Simulation summary

When Sr2Pt4Al3Sn (P-4m2) is calculated with r2SCAN, the Fermi-level DOS projected onto Sr 4d orbitals (per eV per Sr atom) is 0.41, the Fermi-level DOS projected onto Pt 5d orbitals (per eV per Pt atom) is 0.27, the Fermi-level DOS projected onto Al 3p orbitals (per eV per Al atom) is 0.39, the Fermi-level DOS projected onto Sn 5s orbitals (per eV per Sn atom) is 0.035 and the Fermi-level DOS projected onto Sn 5p orbitals (per eV per Sn atom) is 0.61.
We ran r2SCAN + spin-orbit coupling on holes in CaSO4 (P6222) and found that its max. power factor/τ (T = 300 K) is 6.4 ×10¹⁰ W/(m K² s), its max. power factor/τ (T = 600 K) is 9.6 ×10¹⁰ W/(m K² s) and its max. power factor/τ (T = 900 K) is 11 ×10¹⁰ W/(m K² s).
When Ba2LaZn2TaO8 (P4/mmm) is calculated with r2SCAN + spin-orbit coupling, the valence-band spin splitting is 0.00 meV, the spin-splitting parameter α of the valence band is 0.00 eV Å, the SOC-induced conduction-band spin splitting is 0.00 meV and the conduction-band spin-splitting constant α is 0.00 eV Å.
We ran HSE06 on RhSc6P2 (P-62m, #189) and found that its lowest zone-centre optic mode frequency (negative when imaginary) is 78.34 cm⁻¹.
We ran r2SCAN on B35 SnCo and found that its sum of the 0 K compliance matrix elements S11 and S12 is 3.94 1/TPa, its elastic compliance constant s13 at T = 0 K is -0.88 1/TPa and its elastic compliance constant s33 at T = 0 K is 5.08 1/TPa.
When the Cr3Ge/diamond(111) interface is calculated with r2SCAN, the interface energy is 3.85 J/m².
We ran r2SCAN+rVV10 with HSE06 band edges on interstitial S in ZrSnS3 (Pnma) (remark: further charges may be stable) and found that its luminescence band width at 300 K for capture of a hole by the defect with charge -2 is 0.34 eV.
When DyCuSi (P63/mmc) is calculated with r2SCAN (remark: 4f moments left out), the magnetization M is 0.00 μ_B/atom.